DFT results

* PbZn2O4 [Imma]: DFT-HSE06 computed Eg (direct) 1.68 eV, computed SOC-corrected band gap 1.70 eV